Simulation summary

- TiFeZn intermetallic (I4mm, No. 107): r2SCAN with spin–orbit coupling titanium orbital moment m_orb for S ∥ c -0.019 μB
- CaV2Ga4 intermetallic (I4/mmm, No. 139): r2SCAN with spin–orbit coupling vanadium orbital moment m_orb for S ∥ c -0.026 μB, orbital contribution to the V magnetic moment with spins oriented along the a axis -0.022 μB